DFT results

Ca2PbFeCl8 (P2/m) was studied in r2SCAN+U+rVV10, where its distance to the convex hull equals 46 meV atom⁻¹, its crystallographic density Dx equals 3.27 g/cm³ and its ΔEf with SOC equals -1.945 eV per atom.
YInN2 (No. 141) was studied in LDA, where its CBM effective mass equals 0.20 m_e.
Within r2SCAN+rVV10, K2Cd2Te2Se (No. 12) is found to have a computed SOC-corrected minimum direct gap of 1.70 eV.
Rb2CrF5 (No. 62) was studied in r2SCAN+U, where its heat of formation equals -3.13 eV per atom.